Calculated properties

Si6C3SnGe2 (Fmm2) by GGA-PBEsol => cell volume 814.1 Å³, number of formula units Z 4
As5 B1 Ga3 In1 (Cm) by r2SCAN+D3(BJ)-ATM => cell volume (20 atoms) 430.0 Å³, volume per atom 21.50 Å³